formula & symmetry & case & experiment & functional & remark & formation energy [eV per atom] \\
\hline
stannite ZnAg$_2$SiSe$_4$ & - & - & - & DFT (PBEsol) & - & -0.25 \\
Zr$_3$PbSr$_2$O$_9$ & Pnma & - & - & DFT (r2SCAN) & - & -3.30 \\
PuFePH & P4/nmm & - & - & DFT (r2SCAN) & - & -0.81 \\
Ca$_2$Sr$_2$Sb$_2$S & I4/mmm & - & - & DFT-LDA & - & -1.43 \\
SnLa$_8$Ge$_5$ & I-4 & - & - & DFT (r2SCAN) & - & -0.96 \\
AlIrRhTa & I-4m2 & - & - & DFT (r2SCAN) & - & -0.84 \\
In2SSe2 & C2/m & sheet, 1 layer & - & r²SCAN+D3(BJ) & - & -0.65 \\
Cu2SiTe2Se & Cmc21 & - & - & r²SCAN+rVV10 & - & -0.14 \\
NbTaSnSO$_5$ & Cm & - & - & DFT (r2SCAN) & - & -2.27 \\
PdNb & Pmma & - & - & MS-B86bl & doubtful: it includes the strain energy of another functional's geometry & -0.32 \\
Ta$_3$HfIn$_3$Ba$_5$O$_{18}$ & P2$_1$/m & - & - & DFT (r2SCAN) & - & -3.00 \\
Mo$_2$SnK$_2$O$_8$ & R3m & - & - & hybrid DFT (HSE06) & - & -1.91 \\
Cu$_3$Ba$_2$S$_5$ & Cmmm & - & - & DFT (r2SCAN) & - & -1.06 \\
YGa3Si & C2/m & - & - & DFT (r2SCAN) & - & -0.35 \\
Y3SiN2 & P63/mmc & - & - & DFT (r2SCAN) & - & -1.45 \\
calcite-type MnCO3 & - & - & formation enthalpy -213.9 kcal/mol (crystalline) & r²SCAN+D4 & - & -1.78 \\
Zn$_2$Pd$_8$Nb & C2/m & - & - & DFT (r2SCAN) & - & -0.40 \\
MoSeS3Cl & P-1 & - & - & r²SCAN+rVV10 & - & -0.58 \\
NbAuS$_3$ & P2$_1$/m & - & - & rev-vdW-DF2 & - & -0.71 \\
YCe$_5$N$_6$ & C2/m & - & - & DFT (r2SCAN) & - & -1.73 \\
Ga$_3$InS$_2$Te$_4$ & P1 & - & - & DFT (r2SCAN) & - & -0.53 \\
Mg2Pt4Zn3 & C2/m & - & - & DFT (r2SCAN) & - & -0.67 \\
TbLiSe$_2$ & R-3m & - & - & DFT (r2SCAN) & - & -1.96 \\
(C$_8$H$_6$O$_4$)(C$_4$H$_4$N$_2$) & P-1 & - & - & r²SCAN+rVV10 & - & -0.30 \\